DFT results

| compound | space group | functional | result |
|---|---|---|---|
| monoclinic Ti4Co7Ni | P2/m, no. 10 | GGA-PBEsol | volume of the conventional unit cell 141.2 Å³; number of formula units Z 1 |
| trigonal Pt3Ni4Ge4 | P3m1, no. 156 | GGA-PBEsol | volume of the conventional unit cell 152.9 Å³; number of atoms in the cell 11 |
| monoclinic Be2Si2Bi3Sb | C2, no. 5 | r²SCAN | volume of the conventional unit cell (16 atoms) 424.6 Å³; volume per atom 26.54 Å³ |
| tetragonal PbSn2SSe2 | I4/mmm, no. 139 | GGA-PBEsol | volume of the conventional unit cell 312.2 Å³; number of atoms in the cell 12 |
| cubic Sn7Ge | P-43m, no. 215 | GGA-PBE | volume of the conventional unit cell 278.4 Å³; number of formula units Z 1 |
| Na5Sr4Ta7O24 | R3 | r²SCAN | volume of the conventional unit cell (hexagonal axes, 120 atoms) 1525 Å³; volume per atom 12.71 Å³ |
| orthorhombic Bi2SSe2 | Pnnm, no. 58 | MACE-MPA-0 (machine-learned potential) | volume of the conventional unit cell (10 atoms) 315.3 Å³ |
| monoclinic Ta3NbC4 | P2/c, no. 13 | AM05 | volume of the conventional unit cell (16 atoms) 175.4 Å³; volume per atom 10.96 Å³ |
| tetragonal ZnPbP2 | I-42d, no. 122 | vdW-DF2 | volume of the conventional unit cell 429.9 Å³; number of formula units Z 4; volume per atom 26.87 Å³ |
| tetragonal BSiGeAs | P-4, no. 81 | GGA-PBEsol | volume of the conventional unit cell 270.9 Å³; number of formula units Z 4 |
| RuIr | R-3m | GGA-PBE | volume of the conventional unit cell (hexagonal axes, Z = 3) 84.51 Å³ |
| orthorhombic Ca2CdZnSe4 | Fmm2, no. 42 | SevenNet-0 (machine-learned potential) | volume of the conventional unit cell (32 atoms) 992.5 Å³; volume per atom 31.01 Å³ |
| cubic Cd4TeS3 | P-43m, no. 215 | PET-MAD-S 1.6 (machine-learned potential) | volume of the conventional unit cell (8 atoms) 221.0 Å³ |
| BaLaZnNbO6 | P1 | GGA-PBEsol | volume of the conventional unit cell 130.4 Å³; number of atoms in the cell 10 |
| Cd3HgSSeTe2 | Cm | GGA-PBEsol | volume of the conventional unit cell (16 atoms) 483.4 Å³ |
| Cs2NaYCl6 | Fm-3m | r2SCAN+rVV10 | volume of the conventional unit cell 1205 Å³; number of atoms in the cell 40 |
| orthorhombic BaSrPb2Br8 | Pmmm, no. 47 | r2SCAN+rVV10 | volume of the conventional unit cell 406.8 Å³; number of formula units Z 1 |
| LiLuPdSn | F-43m | LDA | volume of the conventional unit cell (Z = 4) 273.7 Å³ |
| cubic Mg3ZnS4 | P-43m, no. 215 | HSE | volume of the conventional unit cell 175.6 Å³; number of atoms in the cell 8; volume per atom 21.95 Å³ |
| cubic GaInSb2 | F-43m, no. 216 | PET-OMAD-S (machine-learned potential) | volume of the conventional unit cell 2021 Å³; number of atoms in the cell 64 |
| tetragonal Mg2HfIr2Cu | P4/mmm, no. 123 | r²SCAN | volume of the conventional unit cell (6 atoms) 94.68 Å³; volume per atom 15.78 Å³ |
| delta-MoN | P63mc | SevenNet-0 (machine-learned potential) | volume of the conventional unit cell (16 atoms) 163.9 Å³ |
| orthorhombic SrCa2Se3 | Immm, no. 71 | MACE-MPA-0 (machine-learned potential) | volume of the conventional unit cell 338.7 Å³; number of atoms in the cell 12; volume per atom 28.22 Å³ |
| B2 CuZn | - | GGA-PBEsol | volume of the conventional unit cell 24.75 Å³; number of formula units Z 1 |